Calculated properties

## KThF5 (C2/c, no. 15)
r2SCAN results
quadrupole coupling size (Th): 1908 MHz
highest NQR line (Th): 515 MHz

## C2H6Hg2O6Te2 (C2/c, no. 15), at 6 GPa
PET-MAD-S 1.6+D3(BJ) (machine-learned potential) results
volume: 10.3 Å³ per atom

## Cu3SbSe3 (Pnma), interstitial Cu, in the growth that favours it most
r²SCAN with HSE06 band edges results
formation energy with Fermi level in mid gap: 0.70 eV

## Pb3Zn2STe4 (Cm)
GW (G₀W₀@r²SCAN) results
computed smallest direct gap: 1.303 eV

## La4OsBr4 (C2/c, no. 15)
r²SCAN+rVV10 results
mean Bader basin volume (La): 24.8 Å³
mean Bader basin volume (Os): 32.0 Å³
mean Bader basin volume (Br): 37.6 Å³

## beta-GeS2 (P21/c), neutral S vacancy, site 4e at 0.33 0.24 0.86, S-rich
r²SCAN+rVV10 results
formation energy: 1.39 eV

## NaAl3As2Te2 (P-4m2, no. 115), face: (0 0 1)
r²SCAN+rVV10 results
remark: with most of the surface rearranged
mean surface energy of the equilibrium shape: 0.46 J/m²
share of the equilibrium shape on its main form of face: 54 %
flatness of the equilibrium shape: 2.79
elongation of the equilibrium shape: 1
sphericity of the equilibrium shape: 0.79
formation energy of a 5 nm particle: -0.540 eV per atom

## Y3Au2Ga (P4/mmm, no. 123)
r2SCAN results
shear modulus: 36.3 GPa
Young's modulus: 95.3 GPa
Poisson ratio: 0.31
density: 8.80 g/cm³
hydrostatic bulk modulus: 84.8 GPa
universal anisotropy index: 0.13